Zn$_{4}$Cu$_{3}$Au (P4/mmm); r2SCAN+SOC; unit cell volume (8 atoms) 106.1 Å³
Os$_{7}$W$_{6}$ (R$\bar{3}$m); PET-OMat-S (machine-learned potential); unit cell volume (hexagonal axes, Z = 3) 610.5 Å³
Ge$_{3}$Si$_{5}$ (P$\bar{4}$m2); GGA-PBEsol; unit cell volume (8 atoms) 167.4 Å³
tetragonal perovskite strontium stannate; r²SCAN; unit cell volume (20 atoms) 264.8 Å³; volume per atom 13.24 Å³
Ta (Im-3m); LDA; unit cell volume 34.39 Å³; number of atoms in the cell 2
Mo$_{3}$WV (Cmcm); r²SCAN; unit cell volume 304.0 Å³; number of atoms in the cell 20
Hg$_{4}$Zr$_{3}$Sc$_{2}$B$_{8}$ (R$\bar{3}$m); r²SCAN; unit cell volume (hexagonal axes) 701.2 Å³; number of formula units Z 3
Ce$_{2}$SeS (P4/mmm); r²SCAN; unit cell volume (4 atoms) 103.9 Å³; volume per atom 25.98 Å³